First-principles data

We ran HSE on monoclinic Mn5SnBr12 (#12) and found that its calculated band-gap energy (incl. SOC) is 3.45 eV.

We ran r2SCAN, with independent particles on tetragonal Cd6In (#123) and found that its extinction coefficient κ of the film at a wavelength of 193 nm is 1.34 and its thin-film refractive index (n) at λ = 193 nm is 0.17.

We ran HSE on the (11-20) surface of SrCa2Zn2Si2 (R-3m) (8.3 Å film) and found that its density of states within about 0.2 eV of the Fermi energy is 0.355 states/eV per atom.

When tetragonal Ti3VRh12 (#123) is calculated with r²SCAN, the mean Bader charge on titanium atoms is 1.56 e, the mean Bader charge on vanadium atoms is 1.30 e and the mean Bader charge on rhodium atoms is -0.50 e.

We ran r²SCAN on monoclinic Rb2CeNpN4 (#10) and found that its hole eff. mass (15° from [10−1]) is 1.1 m_0, its b-axis hole effective mass is 3.8 m_0 and its hole eff. mass (7° from [101]) is 4.3 m_0.

When rhombohedral KOsF6 (#148) is calculated with evGW0@r2SCAN, the calculated E_gap is 6.48 eV.

We ran r2SCAN+SOC on valence-band holes in monoclinic C6H8AgN3O2 (#4) and found that its Seebeck coefficient α for a doping density of 1e+18/cm³ at 900 K is 778 μV/K, its Seebeck coefficient α for a doping density of 1e+19/cm³ at 900 K is 579 μV/K, its Seebeck coefficient α for a doping density of 1e+20/cm³ at 900 K is 380 μV/K and its Seebeck coefficient α for a doping density of 1e+21/cm³ at 900 K is 178 μV/K.

When CsZnPS4 (P21/m) is calculated with r2SCAN+rVV10, the mean Bader charge on cesium atoms is 0.85 e, the mean Bader charge on zinc atoms is 0.97 e, the mean Bader charge on phosphorus atoms is 1.56 e and the mean Bader charge on sulfur atoms is -0.85 e.

We ran r²SCAN on trigonal Na2PtC2 (#164) and found that its static dielectric constant is 13.2.

When monoclinic VP4O12 (#15) is calculated with r2SCAN+U, the AFM ordering temperature (TN) is 2.3 K, the molecular-field ordering temperature is 6.5 K, the ΘCW is -5.3 K, the bandwidth of the spin-wave dispersion is 3.7 meV, the maximum magnon velocity is 2.4 km/s and the magnon velocity (minimum) is 0.47 km/s.

We ran r2SCAN+rVV10 with HSE06 band edges on P2/c ZnWO4(010) on Pbcn MgNb2O6(010) and found that its band offset VBM(film) − VBM(substrate) is -0.0981 eV and its band offset CBM(film) − CBM(substrate) is -0.933 eV.

We ran HISS on chalcopyrite MgGeP2 and found that its calculated min. direct gap is 2.377 eV. Experiment gives MgGeP2 (sphalerite, F-43m) a band gap of 2.0 eV.

We ran r2SCAN+rVV10 on orthorhombic Y3ScSb2 (#71) and found that its site-resolved magnetic moment (Sc) is 0.63 μ_B.

We ran GGA-PBEsol on rhombohedral Ga4B3N7 (#160) and found that its G_Hill is 106.8 GPa, its VRH-averaged elastic modulus E is 278.1 GPa, its single-crystal elastic constant C11 is 339.1 GPa, its single-crystal elastic constant C12 is 198.6 GPa and its single-crystal elastic constant C13 is 111.4 GPa.

We ran r²SCAN on Y3ScIr8 (R3m) and found that its color coordinate L* is 86, its a* is 3, its color parameter b* is -2 and its metric chroma C*ab is 3.

We ran r²SCAN on orthorhombic TaNbFe2B2 (#38) and found that its μ0M is 0.73 T and its spin polarization at the Fermi level is -16 %.

We ran HSE12s on rhombohedral Ti3PtSe6 (#148) (remark: doubtful: the average over energy may be far from the value at the Fermi level itself, and can even change the other way) and found that its density of states within about 0.4 eV of the Fermi energy is 0.334 states/eV per atom.

We ran OFR2 on neutral interstitial Ni in monoclinic Ir3PtNi4Si8 (#6) (32-atom cell, chemical potentials of the pure elements) (remark: doubtful: it includes the strain energy of another functional's geometry) and found that its defect formation enthalpy ΔHf is 0.26 eV.

We ran r2SCAN+U on triclinic Bi2MnF12 (#1) and found that its mean force-constant self-term for Bi is 379 N/m, its mean force-constant self-term for Mn is 592 N/m and its mean force-constant self-term for F is 132 N/m.

We ran HSE on Cu2AlInO4 (R-3m) and found that its single-crystal elastic constant C33 is 452.2 GPa, its single-crystal elastic constant C44 is 24.93 GPa, its isotropic Poisson ratio (VRH) is 0.353, its longitudinal sound speed in the polycrystalline material is 6.151 km/s, its shear sound speed (polycrystalline) is 2.935 km/s and its θD^el is 431.4 K.

When monoclinic K4HCl2F (#10) is calculated with r2SCAN+rVV10, the Vzz at the H nucleus is -0.032 ×10²¹ V/m², the H quadrupolar asymmetry parameter ηQ is 0.28, the abs(CQ) for H is 0.0022 MHz, the highest H NQR frequency is 0.0018 MHz, the Vzz at the F nucleus is -0.55 ×10²¹ V/m² and the F quadrupolar asymmetry parameter ηQ is 0.52.

When Pnma BaCu2Se2(101) on P63mc CdSe(10-10) is calculated with r2SCAN+rVV10 with HSE06 band edges, the band offset VBM(film) − VBM(substrate) is 1.09 eV and the band offset CBM(film) − CBM(substrate) is 1.32 eV.

We ran r2SCAN+U on orthorhombic Mg3Fe2O7 (#36) and found that its shear modulus is 78.5 GPa, its Young's modulus is 202 GPa, its transverse contraction ratio is 0.29, its mass per unit volume is 4.21 g/cm^3, its bulk modulus of elasticity is 160 GPa and its universal anisotropy index A^U is 0.12.

We ran r²SCAN on monoclinic Y2Co3Ru3B4 (#10) and found that its compression modulus is 211 GPa.